1. CuSe7SnY3 (P63): DFT-PBEsol unit cell volume (Z = 2) 558.7 Å³, volume per atom 23.28 Å³
2. P3Sc8SeTe4 (R-3m): DFT (r2SCAN) unit cell volume (hexagonal axes) 1064 Å³, number of atoms in the cell 48
3. CSb2Sc2Y2 (I4/mmm): r2SCAN+rVV10+SOC cell volume (Z = 2) 313.0 Å³
4. GeAs2Se5 (P4/mmm): r2SCAN+rVV10 volume of the conventional unit cell (8 atoms) 172.2 Å³
5. B2C2Pb (I4/mcm): DFT-PBE unit cell volume (20 atoms) 249.8 Å³, volume per atom 12.49 Å³
6. Al15La3O37Si5 (Cc): DFT (r2SCAN) (remark: doubtful: the cell isn't fully relaxed) unit cell volume (240 atoms) 2440 Å³
7. Ba3O7Ru (P4/mbm): DFT (r2SCAN) volume of the conventional unit cell 343.6 Å³, number of formula units Z 2
8. ordered Mg0.5Cd0.5Se (P3m1): DFT-PBEsol conventional cell volume 217.6 Å³, number of atoms in the cell 8
9. BaSe3Ta (P63/mmc): DFT (r2SCAN) cell volume V 267.0 Å³, number of atoms in the cell 10
10. HgCdTe2 (Fdd2): PET-OMat-S (machine-learned potential) unit cell volume 1174 Å³, number of atoms in the cell 32, volume per atom 36.70 Å³
11. Al3As2Sb (I-4m2): DFT (r2SCAN) volume of the conventional unit cell (12 atoms) 299.4 Å³
12. BaLa3Mn4O12 (Pmm2): r2SCAN+U unit cell volume (Z = 1) 240.2 Å³
13. Pd3Te2 (P21/m): DFT (r2SCAN) cell volume V (Z = 2) 214.9 Å³, volume per atom 21.49 Å³
14. CdCu2SSe3Sn (Cm): MACE-MPA-0 (machine-learned potential) cell volume (Z = 2) 390.5 Å³
15. C4Si3Ta (P3m1): DFT (r2SCAN) unit cell volume 180.3 Å³, number of atoms in the cell 16
16. CuGa3La (I4mm): DFT (r2SCAN) unit-cell volume (10 atoms) 190.6 Å³
17. BrCsHgI2 (P21/m): optB88-vdW unit cell volume (Z = 2) 439.9 Å³, volume per atom 43.99 Å³
18. FeO6Sr2Ta (Fm-3m): DFT-PBEsol cell volume (Z = 4) 498.4 Å³
19. NiRu (Pm-3m): DFT (LDA) volume of the unit cell 23.25 Å³, number of atoms in the cell 2
20. CuInTe2 (P3m1): PET-MAD-S 1.6 (machine-learned potential) unit cell volume (Z = 1) 120.9 Å³
21. CsTl2ScF6 (P21/c): DFT (r2SCAN) unit cell volume 408.8 Å³, number of atoms in the cell 20
22. ordered Mg0.5Zn0.375Cd0.125Se (C2): DFT (r2SCAN) volume of the conventional unit cell 805.5 Å³, number of atoms in the cell 32, volume per atom 25.17 Å³
23. GaLiS2 (I-42d): r2SCAN+rVV10 unit-cell volume (16 atoms) 315.4 Å³
24. MoFe4 (Fmmm): PET-OMat-S (machine-learned potential) unit-cell volume (Z = 4) 246.4 Å³
25. BaOsP2Ta (I-4m2): DFT (r2SCAN) volume of the conventional unit cell 210.4 Å³, number of atoms in the cell 10
26. Ag2CsSe2Tl (P21/m): r2SCAN+rVV10 cell volume V 337.2 Å³, number of formula units Z 2
27. NaTlSe2 (R-3m): PET-OMat-S (machine-learned potential) unit-cell volume (hexagonal axes, Z = 3) 316.9 Å³, volume per atom 26.41 Å³
28. BaRuO4 (I41/amd): DFT (r2SCAN) volume of the unit cell (24 atoms) 453.4 Å³
29. In4NPSb2 (I-4): r2SCAN50 unit-cell volume 407.2 Å³, number of atoms in the cell 16, volume per atom 25.45 Å³
30. As2SrZn2 (P-3m1): PBE+D3(BJ) cell volume V 110.2 Å³, number of formula units Z 1
31. B2Fe (Pmmn): SevenNet-l3i5 (machine-learned potential) (remark: doubtful: it relaxed to a cell whose proportions differ from the given one's by over 8%) volume of the conventional unit cell (Z = 2) 44.80 Å³
32. rock-salt SrO (Fm-3m): vdW-DF-cx unit cell volume 135.5 Å³, number of formula units Z 4